Computed values

ordered Hg0.25Zn0.75 (P-6m2); r²SCAN; formation enthalpy 0.2 eV atom⁻¹
chalcopyrite MgGeAs2; r2SCAN+rVV10; formation enthalpy -0.3 eV atom⁻¹